DFT results

Ce2TaNbN6 (P21/c) by DFT-r2SCAN => ⟨q_Bader⟩(Ce) 2.10 e, ⟨q_Bader⟩(Ta) 2.63 e, ⟨q_Bader⟩(Nb) 2.49 e, ⟨q_Bader⟩(N) -1.56 e
CuNi7Ta16O48 (P-1) by r2SCAN+U => G-modulus 91 GPa, modulus of elasticity 237 GPa
Sr4LaMg5 (P4/mmm) by DFT-r2SCAN => bare plasma frequency ω_pl 3.19 eV, rms band velocity at the Fermi level 3.94 ×10⁵ m/s, λ × ρ_0 21.4 ×10⁻¹⁶ Ω m², ω_p,min 2.47 eV, maximum Drude plasma frequency 3.50 eV, product of bulk resistivity and mean free path (ρ_0λ) along the optimal axis 18.8 ×10⁻¹⁶ Ω m²
hexagonal BaBr2 (P-62m), at 300 K by r2SCAN+rVV10 => 50% quantile of the κ_L-weighted phonon frequency distribution for a 100 nm grain size 43 1/cm, 90% quantile of the κ_L-weighted phonon frequency distribution for a 100 nm grain size 112 1/cm